## Zr10Al3Sb3 (P-62m)
DFT (r2SCAN) results
quadrupole coupling size (Sb): 138 MHz
highest NQR line (Sb): 36.8 MHz

## Nb4As3 (Cmcm)
DFT (r2SCAN) results
elastic constant (C11): 236 GPa
elastic constant (C12): 115 GPa
elastic constant (C22): 267 GPa
elastic constant (C23): 162 GPa
elastic constant (C33): 283 GPa

## SrAg (Cmcm)
DFT (r2SCAN) results
reflectance (450 nm): 61 %
reflectance (550 nm): 59 %
reflectance (633 nm): 65 %
reflectance (650 nm): 65 %

## C6H15ClN2O (P21)
r2SCAN+rVV10 results
shear modulus: 6.7 GPa
Young's modulus: 17.3 GPa
Poisson ratio: 0.29
density: 1.26 g/cm³
hydrostatic bulk modulus: 12.4 GPa
universal anisotropy index: 0.82